PBEsol+U gives Ag2CrO2 (P-3m1) a unit cell volume (Z = 1) of 64.40 Å³.
DFT-PBE gives YMn3Si2 (P6/mmm) a unit cell volume of 267.7 Å³ and a number of formula units Z of 3.
DFT-PBEsol predicts that MgCdNF (P3m1) has a conventional cell volume (4 atoms) of 61.17 Å³ and a volume per atom of 15.29 Å³.
DFT-r2SCAN predicts that MgYPd5P2 (P4/mmm) has a unit-cell volume (9 atoms) of 142.2 Å³.
PET-OMAD-S (machine-learned potential) predicts that ZrTaTi2Si4 (Pmmm) has a unit cell volume of 122.9 Å³ and a number of atoms in the cell of 8.
DFT-r2SCAN gives BaAuGaSe3 (P4/mcc) a unit cell volume (Z = 8) of 1317 Å³.
DFT (LDA) predicts that Ru2AsS (Pmm2) has a cell volume V of 58.48 Å³ and a number of formula units Z of 1.
DFT-HSE06 predicts that chalcopyrite BeSnAs2 (I-42d) has a unit cell volume of 353.6 Å³ and a number of formula units Z of 4.